hexagonal scandium rhodium phosphide (Sc6RhP2) [P-62m] | HSE06 | elastic constant C33 136.2 GPa | elastic constant C44 69.07 GPa | Poisson's ratio (Hill average) 0.272 | longitudinal speed of sound in a polycrystal 6.305 km/s | transverse speed of sound in a polycrystal 3.526 km/s | elastic Debye temperature 435.5 K
orthorhombic ScMgZn2 intermetallic [Cmcm] | r2SCAN | permittivity at 633 nm (ε1) -5.1 | permittivity at 633 nm (ε2) 14
monoclinic magnesium cadmium zinc selenide (MgCd3Zn2Se6) [Cm], -1% biaxial strain in the (001) plane | PBEsol | hole mass (harmonic mean over directions) 0.252 m_e | energy relative to the unstrained cell 1.298 meV/atom | mean in-plane stress, positive in tension -0.722 GPa
orthorhombic C10H8Cl2MnN2 [Pban] | r²SCAN+rVV10 | vibrational free energy (50 K) 193 meV/atom | vibrational free energy (100 K) 192 meV/atom | vibrational free energy (200 K) 185 meV/atom | vibrational free energy (298 K) 175 meV/atom | vibrational free energy (600 K) 124 meV/atom | vibrational free energy (1000 K) 17 meV/atom
(H3O)Cl·H2O [P21/c] | r²SCAN+rVV10 | mean electron effective mass 0.44 m_e
orthorhombic lithium neodymium titanium oxide (LiNdTi2O6) [Pmc2_1] | r2SCAN | electron mass (along b) 2.8 m_e | electron mass (along c) 3.2 m_e | electron mass (along a) 6.4 m_e
antimonene/BiTeI bilayer | r²SCAN+rVV10 (remark: unreliable, as it has next to no gap) | binding energy 11.00 meV/Å² | spacing 3.727 Å
orthorhombic Tl2PdCl3Br [Amm2], point defect Te_Br, 1 in 4 | PBEsol | net spin moment of the cell 0.926 μB | largest spin moment on one atom 0.264 μB
c-BN (100) grown on Ge (100) | r²SCAN+rVV10 | work of separation 1.68 J/m² | shortest distance across 1.90 Å | interface dipole 1.97 eV
trigonal manganese bromide (MnBr2) [P-3m1] | r²SCAN+U+rVV10 | quadrupole coupling size (Br) 24.2 MHz | highest NQR line (Br) 12.1 MHz
monoclinic Cu2Al2SeS3 [C2], point defect V_S, site 4c at 0.25 0.27 0.74 | HSE06 (remark: further charges may be stable) | transition level above valence band (+2/0) 0.50 eV | transition level below conduction band (+2/0) 2.35 eV | transition level above valence band (0/-1) 2.01 eV | transition level below conduction band (0/-1) 0.84 eV
tetragonal copper palladium oxide (Cu3PdO3) [P4_122] | r²SCAN+U+rVV10 | formation energy -0.64 eV/atom